DFT results

La2FeNiSi2 [P4/nmm], double counting: fixed, kelvin: 600; PBEsol+DMFT at 600 K with a fixed double counting; magnetic-ion contribution to the states at the poorer edge of the DMFT gap (0 if there is no gap or a wide band sets it): 0.00 %
B2 Cr1 Nb2 [P4/mbm]; r²SCAN+DMFT at 600 K with a fixed double counting; magnetic-ion contribution to the states at the poorer edge of the DMFT gap (0 if there is no gap or a wide band sets it): 0.00 %; average long-lived magnetic moment of the Cr atoms from DMFT: 0.13 μ_B